Computed values

CaTeO3 (space group P21/c) was studied in HSE06, where its calculated smallest direct gap equals 4.962 eV.

The (010) surface of Na2TlAs (space group P21/m) (11.3 Å thick) was studied in HSE06, where its calculated smallest direct gap equals 1.196 eV.

Within HSE12s, the (001) surface of KNaZnSe2 (space group C2/c) (5.4 Å thick) is found to have a calculated smallest direct gap of 2.872 eV.

K4BeP2 (space group R-3m) was studied in HSE06, where its calculated smallest direct gap equals 2.016 eV.

Within r²SCAN, Mg2C3 (space group Pnnm) (+4.5% shear strain between [001] and [010]) is found to have a calculated smallest direct gap of 2.991 eV.

delafossite YCuO2 (space group R-3m) was studied in B3LYP, where its calculated smallest direct gap equals 4.566 eV.

C3H9ClPb (space group P21/m) (P = 4 GPa) was studied in GLLB-SC, where its calculated smallest direct gap equals 6.247 eV.

Within r²SCAN, Au3NbS3Se (space group R3m) is found to have a calculated smallest direct gap of 1.311 eV.

Within HSE06, BaSrPbF6 (space group Imm2) (+1% uniaxial strain along [100]) is found to have a calculated smallest direct gap of 6.778 eV, an E_strain of 0.306 meV atom⁻¹ and a σ (uniaxial, tension positive) of 0.732 GPa.

BaPb2Te3 (space group P-3m1) was studied in B1WC, where its calculated smallest direct gap equals 1.812 eV.

Within DD-PBE0, Rb3NbSeTe3 (space group R3m) is found to have a calculated smallest direct gap of 2.341 eV.

AsSeBr (space group R3m) (fixed SbSeBr cell) was studied in DD-r2SCANH, where its calculated smallest direct gap equals 1.693 eV.

Within HSE12s, Li2MgGeS4 (space group I-4) is found to have a calculated smallest direct gap of 4.303 eV.

Within LDA, La2CdZnP2O2 (space group P-4m2) is found to have a calculated smallest direct gap of 0.785 eV.

Ti3S3Se2Te (space group R3) (fixed Hf3S3Se2Te cell) was studied in HSE06+D3(BJ), where its calculated smallest direct gap equals 0.727 eV.

Within GW (G0W0 from HSE06), GaSiO3 (space group P-31m) (+1.5% shear deformation between [1-100] and [0001]) is found to have a calculated smallest direct gap of 7.034 eV.